Simulation summary

| Crystal | Symmetry | Theory | Remark | Result |
|---|---|---|---|---|
| Mg2SSe | R3m, #160 | SevenNet-0 (machine-learned potential) | - | unit-cell volume (hexagonal axes) 300.3 Å³; number of formula units Z 3 |
| Hf4NiP | P4/mcc | SevenNet-0 (machine-learned potential) | - | unit-cell volume (Z = 2) 216.0 Å³; volume per atom 18.00 Å³ |
| BeNa2GeSeS3 | P1, #1 | PET-MAD-S 1.6 (machine-learned potential) | - | cell volume 172.2 Å³; number of formula units Z 1; volume per atom 21.53 Å³ |
| Pd4IrSc5 | P4/mmm, #123 | DFT-r2SCAN | - | unit cell volume (Z = 1) 176.0 Å³ |
| WVSSe3 | P3m1, #156 | PBE+D3(BJ) | - | volume of the unit cell 113.4 Å³; number of formula units Z 1 |
| V3N2 | R-3c, #167 | r2SCAN+rVV10 | - | unit-cell volume (hexagonal axes, 30 atoms) 289.8 Å³; volume per atom 9.660 Å³ |
| AlNiPdHf | P-6m2, #187 | SevenNet-0 (machine-learned potential) | - | cell volume V 127.1 Å³; number of atoms in the cell 8 |
| ZnAu2Y3 | P4/mmm, #123 | BLYP | - | cell volume (6 atoms) 146.0 Å³ |
| Ti15HfPb8O48 | Cm, #8 | B3LYP | - | volume of the conventional unit cell 1786 Å³; number of formula units Z 2; volume per atom 12.40 Å³ |
| Cu3As | P63cm | r2SCAN+rVV10 | - | cell volume (Z = 6) 315.6 Å³; volume per atom 13.15 Å³ |
| MgAg2Cd | Fm-3m | DFT-PBE | - | volume of the conventional unit cell 302.8 Å³; number of formula units Z 4 |
| Mg2Cs2PSb | P4mm, #99 | DFT-r2SCAN | - | unit cell volume 196.6 Å³; number of formula units Z 1 |
| PbSbO2I | P21/m, #11 | r2SCAN+rVV10 | - | unit cell volume 238.6 Å³; number of atoms in the cell 10 |
| Fe3YSr2O8 | P4/mmm, #123 | DFT-r2SCAN | - | cell volume 172.9 Å³; number of atoms in the cell 14 |
| BiAlNi2 | Pmn21, #31 | DFT (LDA) | - | conventional cell volume (Z = 2) 119.8 Å³; volume per atom 14.98 Å³ |
| Ca2SiGeO6 | Fm-3m, #225 | DFT-r2SCAN | - | unit cell volume (40 atoms) 389.1 Å³ |
| Zn3Ni2PtZr3 | P-62m, #189 | AM05 | - | conventional cell volume (9 atoms) 140.0 Å³; volume per atom 15.55 Å³ |
| Pd2Ta | Cmcm, #63 | MACE-MPA-0 (machine-learned potential) | doubtful | cell volume (12 atoms) 193.7 Å³ |
| Zn3Se2Te | P-3m1 | DFT-r2SCAN | - | cell volume V 122.0 Å³; number of formula units Z 1; volume per atom 20.34 Å³ |
| HgCd3Ca4Ge4 | I-42m, #121 | PET-OMat-S (machine-learned potential) | - | unit cell volume (24 atoms) 587.1 Å³ |
| SnO2 | P6222, #180 | DFT-r2SCAN | - | unit cell volume (9 atoms) 204.6 Å³; volume per atom 22.73 Å³ |
| Ti10O19 | C2/m, #12 | DFT-r2SCAN | - | cell volume V 651.9 Å³; number of formula units Z 2 |
| SrGaTeO6 | P-31c | DFT-r2SCAN | - | unit-cell volume 249.5 Å³; number of formula units Z 2; volume per atom 13.86 Å³ |
| GeMoO4 | I41md, #109 | DFT-HSE06 | - | conventional cell volume 247.2 Å³; number of formula units Z 4 |
| Al2InP3 | Cm, #8 | MACE-MPA-0 (machine-learned potential) | - | unit cell volume 542.5 Å³; number of formula units Z 4 |
| In2Y4O9 | P21/c, #14 | DFT-r2SCAN | - | conventional cell volume 883.2 Å³; number of formula units Z 4; volume per atom 14.72 Å³ |
| Eu3PbI8 | P3m1, #156 | r2SCAN+rVV10 | - | cell volume 518.6 Å³; number of formula units Z 1 |
| InPt6Sc | P4/mmm, #123 | PET-OMAD-S (machine-learned potential) | - | unit cell volume (8 atoms) 125.1 Å³ |
| ZrHf3O | R-3, #148 | DFT-r2SCAN | - | volume of the unit cell (hexagonal axes, Z = 18) 1663 Å³ |
| ZnTe | F-43m, #216 | DFT-PBEsol | - | unit cell volume (8 atoms) 223.1 Å³ |
| AlZnPd2La | P4/nmm, #129 | DFT-r2SCAN | - | volume of the unit cell 195.8 Å³; number of formula units Z 2 |
| TaBaO3 | Pm-3m, #221 | DFT-r2SCAN | - | unit cell volume (5 atoms) 68.50 Å³; volume per atom 13.70 Å³ |